formula & space group & functional & density of electronic states at ε$_F$ [per eV per atom] \\
\hline
tetragonal V$_3$Mn$_2$Al & #99 & r2SCAN meta-GGA & 0.65 \\
Hf2Rh5P & Pbam & r2SCAN meta-GGA & 0.063 \\
orthorhombic TiCoIrPt & #47 & r2SCAN meta-GGA & 0.40 \\
trigonal Ba$_3$Fe$_2$PtO$_9$ & #164 & r2SCAN+U & 0.27 \\
cubic HfNbAl$_4$ & #216 & r2SCAN meta-GGA & 0.33 \\
tetragonal ScRuSb$_2$ & #129 & r2SCAN meta-GGA & 0.37 \\
tetragonal Sc$_2$Ir$_5$GaB$_2$ & #127 & r2SCAN meta-GGA & 0.11 \\
orthorhombic Ca$_8$P$_5$ & #38 & r2SCAN+rVV10 & 0.28 \\
Ni2MnGa & I4/mmm & r2SCAN meta-GGA & 0.35 \\
cubic ZrNi$_4$Ru & #216 & r2SCAN meta-GGA & 1.32 \\
SnP & P4/mmm & r2SCAN meta-GGA & 0.24 \\
hexagonal ZrReSi & #189 & r2SCAN meta-GGA & 0.24 \\
TaNi2Se2S & P21/m & r2SCAN+rVV10 & 0.61 \\
rhombohedral Mg$_3$FeO$_6$ & #148 & r2SCAN+U & 0.56 \\
orthorhombic GdPt & #62 & r2SCAN meta-GGA & 0.53 \\
cubic SrYAgSn & #216 & r2SCAN meta-GGA & 0.39 \\